crystal	symmetry	system	theory	remark	result
tetragonal ZnCdSe2	I-42d, no. 122	self-trapped hole	r²SCAN+rVV10	no self-trapped carrier was found	trapping energy E_trap 0.00 eV
orthorhombic AuRbPo	Pmma, no. 51	-	r²SCAN+rVV10	-	E_f -0.61 eV atom⁻¹
hexagonal Nb3SnS6	P63/mcm, no. 193	electrons	r²SCAN+SOC	The undoped crystal's own electrons and holes change the coefficient by 10 μV/K or more up to 10²¹ per cm³ at 300 K, up to 10²¹ at 600 K and up to 10²¹ at 900 K, and the second set's often at heavier doping and lower temperature too. Those values, of which some even have their sign reversed, hang on the overlap, and on giving electrons and holes the same relaxation time. r2SCAN can close a real gap. HSE06 gives these bands no gap	Seebeck coefficient (1e+18 cm⁻³ doping, 900 K) 40 uV/K; Seebeck coefficient (1e+19 cm⁻³ doping, 900 K) 40 uV/K; Seebeck coefficient (1e+20 cm⁻³ doping, 900 K) 40 uV/K; Seebeck coefficient (1e+21 cm⁻³ doping, 900 K) 47 uV/K
hexagonal Sn2Zn3PtNi	P63/mmc, no. 194	-	DFT-r2SCAN	-	Drude plasma frequency 5.50 eV; RMS Fermi velocity 8.71 ×10⁵ m/s; ρλ 14.5 ×10⁻¹⁶ Ω m²; ω_p,min 4.44 eV; largest principal plasma frequency 5.96 eV; resistivity × MFP along the best axis 12.4 ×10⁻¹⁶ Ω m²
orthorhombic Pb2MgSSe2	Cmc21, no. 36	-	DFT-r2SCAN	-	a 17.25 Å; cell parameter along the b axis 6.196 Å; unit cell dimension c 6.207 Å; ρ_calc 6.294 g/cm³; average distance from each atom to its closest neighbor 2.629 Å; average distance between Mg and its 4 nearest neighbours 2.558 Å
tetragonal Ga2ZrFe2	I4/mmm, no. 139	-	DFT-r2SCAN	-	density of states within about 0.2 eV of the Fermi energy 0.613 states/eV per atom; spin polarisation of the electronic states near the Fermi level 21.94 %; max. atomic spin moment m_s 2.622 Bohr magnetons
Na3IBr2	Immm	-	r²SCAN+rVV10	-	electron effective mass 0.32 m0
triclinic C14H8CuN6O2	P-1, no. 2	-	r²SCAN+rVV10	-	effective electron mass at 19° to the a direction 3.5 m0; electron effective mass at 9° from [111] 10 m0; electron effective mass at 16° from [11−1] 11 m0